Computed values

Within r²SCAN+rVV10, hexagonal Ga18Cs2Se19 (No. 174) is found to have a volume of the conventional unit cell (78 atoms) of 2439 Å³.
Within SevenNet-0 (machine-learned potential), rhombohedral Zn2Hg2CdO5 (No. 160) is found to have a unit cell volume (hexagonal axes) of 465.4 Å³ and a number of atoms in the cell of 30.
monoclinic CaGe2As2 (No. 12) was studied in LDA, where its unit cell volume (10 atoms) equals 213.2 Å³.
orthorhombic RuVTiSi2 (No. 26) was studied in SG4, where its unit cell volume (10 atoms) equals 137.2 Å³ and its volume per atom equals 13.72 Å³.
Within PET-OMat-S (machine-learned potential), tetragonal Ag4TiSc (No. 123) is found to have a conventional cell volume (6 atoms) of 108.4 Å³ and a volume per atom of 18.07 Å³.
GaTaN2 (P63/mmc) was studied in r2SCAN, where its volume of the conventional unit cell (Z = 2) equals 80.00 Å³.
tetragonal Pd5VTe (No. 123) was studied in PBEsol, where its volume of the unit cell equals 114.8 Å³ and its number of formula units Z equals 1.
Within PBEsol, Ba3SnO (Imma) is found to have a unit cell volume of 626.7 Å³ and a number of formula units Z of 4.
Within HSE06, monoclinic SnPb3SSe3 (No. 8) is found to have a volume of the conventional unit cell of 455.0 Å³ and a number of formula units Z of 2.
Within PET-OMat-S (machine-learned potential), tetragonal Rh2LaCa (No. 123) is found to have a volume of the conventional unit cell of 87.36 Å³, a number of formula units Z of 1 and a volume per atom of 21.84 Å³.
hexagonal Al2Tc (No. 181) was studied in r2SCAN, where its volume of the unit cell (9 atoms) equals 128.2 Å³.
trigonal YGaSb2 (No. 156) was studied in PBE, where its unit cell volume equals 144.8 Å³ and its number of formula units Z equals 1.
Within PET-MAD-S 1.6 (machine-learned potential), monoclinic In3AgAu2Y2Ca (No. 8) is found to have a volume of the unit cell of 831.5 Å³, a number of formula units Z of 4 and a volume per atom of 23.10 Å³.
tetragonal Pd (No. 139) was studied in PBE, where its unit-cell volume (2 atoms) equals 31.23 Å³.
Ba2ThPoO6 (P21/c) was studied in r2SCAN, where its volume of the conventional unit cell (Z = 2) equals 352.6 Å³.
tetragonal Ga3As2Bi (No. 119) was studied in LDA, where its cell volume V equals 297.8 Å³ and its number of formula units Z equals 2.
Mo2RuNi (P4/mmm) was studied in BEEF-vdW, where its cell volume V equals 56.33 Å³, its number of formula units Z equals 1 and its volume per atom equals 14.08 Å³.
Within PBEsol, D022 Al3Ti (No. 139) is found to have a unit cell volume of 124.9 Å³ and a number of formula units Z of 2.
Within r²SCAN+rVV10, monoclinic Bi2Nb (No. 12) is found to have a unit cell volume (12 atoms) of 300.6 Å³.
tetragonal Al6Ni4PtIr (No. 107) was studied in PBEsol, where its unit cell volume (Z = 2) equals 300.7 Å³.
tetragonal AuFeBa2N (No. 123) was studied in HSE06, where its volume of the conventional unit cell (5 atoms) equals 126.8 Å³.
rhombohedral Sb8Te9 (No. 166) was studied in r²SCAN+D4, where its unit cell volume (hexagonal axes, Z = 3) equals 1672 Å³ and its volume per atom equals 32.79 Å³.
orthorhombic V3SiB4 (No. 47) was studied in PBE, where its volume of the unit cell equals 71.68 Å³ and its number of formula units Z equals 1.
Fe5Pt4Ni (Pmmm) was studied in MACE-MPA-0 (machine-learned potential), where its unit cell volume equals 136.0 Å³ and its number of atoms in the cell equals 10.